DFT results

Q: What does r2SCAN give for orthorhombic Ag₃P₂O₇ in Imma?
A: The E_hull is 0.0 meV per atom, the energy of cohesion is 4.44 eV/atom and the crystallographic density Dx is 4.85 g cm⁻³.

Task: estimate the r²SCAN+U result for trigonal GaInNiF₆ in P312.
Answer: E_hull 99 meV per atom and crystallographic density Dx 4.19 g cm⁻³